Calculated properties

| compound | space group | system | method | remark | result |
|---|---|---|---|---|---|
| NbIr | P4/mmm | - | r2SCAN | - | unscreened plasma energy of free electrons 7.92 eV; least unscreened plasma energy over polarisations 7.83 eV; lowest plasmon 13.32 eV; sunlight absorbed by an opaque piece 36 %; daylight through a 10 nm film 13 %; width of hyperbolic range 0.00 eV |
| CrCuAl | I4mm | - | RPA@r²SCAN | not the ground state; doubtful | energy of formation 0.02 eV per atom |
| HoScZn | Pnma | (201) facet | PBEsol | - | work function 3.27 eV |
| La3Ag2Zn2 | Immm | - | r2SCAN | - | bulk modulus 47 GPa |
| CaTe2 | I4/mcm | - | r²SCAN+rVV10 | - | hole mass (in the ab plane) 0.24 m_e; hole mass (along c) 1.3 m_e |
| Ba8AuGa2 | C2/m | - | r2SCAN | - | theoretical band gap with spin-orbit coupling 0.00 eV |
| CdZn2HgS4 | I-4 | fixed CdZn2HgSe4 cell | r2SCAN | - | hole mass (harmonic mean over directions) 0.365 m_e |
| ScNiSn | P-62m | - | r2SCAN | - | density 7.02 g/cm³; energy above competing phases -2 meV/atom; cohesive energy 4.60 eV/atom; states at Fermi level 0.29 per eV per atom |